Calculated properties

Compound & Symmetry & System & Method & Remark & E$_{vac}$ − E$_{CBM}$ [eV] \\
\hline
BaZn$_{2}$V$_{2}$O$_{8}$ (10$\bar{1}$0) & No. 147 & outermost layer a half layer of Ba, subsurface O, from the bulk band edges & HSE & - & 2.2 \\
wurtz-stannite Cu$_{2}$HgSiS$_{4}$ (120) & - & outermost layer Si, subsurface CuS, from the bulk band edges & HSE & - & 4.4 \\
Ca$_{10}$(PO$_{4}$)$_{6}$Te (01$\bar{1}$1) & No. 147 & outermost layer O, subsurface Ca and O, from the bulk band edges & r²SCAN & - & 0.7 \\
alpha-Zn$_{2}$SiO$_{4}$ (21$\bar{3}$1) & - & outermost layer Zn, subsurface Zn and 3 O, from the bulk band edges & r²SCAN & - & 3.8 \\
Bi$_{2}$Cu$_{2}$O$_{2}$TeS (101) & No. 99 & outermost layer S, subsurface Cu, from the bulk band edges & HSE & - & 4.5 \\
ZrSeTe & No. 8 & 2D sheet, 1-layer & HSE06+D3(BJ) & doubtful: this k-mesh is coarse for a metal & 4.8 \\
GaAl$_{4}$PAs$_{4}$ (010) & No. 8 & 8.0-Å-thick slab & HISS & - & 4.0 \\
Tl$_{2}$MnCl$_{2}$Br$_{4}$ (101) & No. 139 & 11.4-Å-thick slab & HSE & - & 6.0 \\
half-Heusler NbFeSb (111) & - & outermost layer Nb, subsurface Fe, from the bulk band edges & HSE & - & 2.6 \\
Ba$_{2}$InAlO$_{5}$ (0001) & No. 194 & outermost layer Al, subsurface 3 O, from the bulk band edges & HSE & - & 1.9 \\
LaCu$_{2}$F$_{6}$ (110) & No. 12 & 7.4-Å-thick slab & HISS & doubtful: this k-mesh is coarse for a metal & 4.9 \\
6H-A Ba$_{3}$NiSb$_{2}$O$_{9}$ (10$\bar{1}$0) & - & outermost layer a half layer of Ba$_{2}$Ni$_{2}$, subsurface O, from the bulk band edges & HSE & - & 1.3 \\
HCdOF & - & (010) film, about 11 Å thick (on the ordered crystal's own axes), with Br for the outermost F & GGA-PBEsol & - & 5.1 \\
BaMn$_{3}$(P$_{2}$O$_{7}$)$_{2}$ (010) & No. 14 & outermost layer O (out of MnO$_{3}$), subsurface PO, O, MnO$_{2}$ (out of MnO$_{3}$) and O, from the bulk band edges & HSE & - & 3.1 \\
LaAsP (001) & No. 14 & 10.1-Å-thick slab & HSE & - & 3.1 \\
PoGa$_{2}$Se$_{4}$ (100) & No. 87 & 11.3-Å-thick slab & GGA-PBEsol & - & 4.6 \\
2H-AgGaO$_{2}$ (21$\bar{3}$0) & - & outermost layer AgO$_{2}$, subsurface 2 Ga, from the bulk band edges & HSE & - & 4.0 \\
RbHgSbSe3 & P21/c & (001) surface, ending in Hg over Se, from the bulk band edges & r2SCAN+rVV10 & - & 3.2 \\
Cs$_{2}$PoCl$_{2}$Br$_{4}$ (101) & No. 139 & 6.3-Å-thick slab & r2SCAN+SOC & - & 4.2 \\
Zn$_{3}$BeTe$_{4}$ (102) & No. 121 & outermost layer Te, subsurface Zn$_{3}$BeTe$_{2}$, from the bulk band edges & HSE & - & 2.9 \\
TiV$_{2}$O$_{4}$ (100) & No. 227 & outermost layer a half layer of V$_{2}$O$_{4}$, subsurface Ti, from the bulk band edges & r2SCAN+U & - & 3.2 \\
Bi$_{2}$Sb$_{3}$GaTe$_{9}$ & No. 8 & 2D sheet, 2 monolayers & r2SCAN+D3(BJ) & doubtful & 4.8 \\
AuAlSe2 & Ibam & (010) surface, ending in Se over AuAl, from the bulk band edges & HSE & - & 3.2 \\
Ag$_{2}$Cr$_{2}$GeS$_{6}$ (13$\bar{1}$) & No. 12 & outermost layer 3 S, subsurface Ag$_{2}$Cr$_{2}$Ge, from the bulk band edges & HSE & - & 4.2 \\